The 193Ir Mössbauer resonance in ordered LaIr$_{2}$Sn$_{0.5}$Si$_{1.5}$ [P$\bar{4}$m2] was studied in r2SCAN, where its ⟨δ⟩ relative to Ir metal equals 0.44 mm/s.

The 193Ir Mössbauer resonance in Ga$_{6}$Ir$_{4}$La [P$\bar{6}$m2] was studied in r2SCAN, where its ⟨δ⟩ relative to Ir metal equals 0.52 mm/s.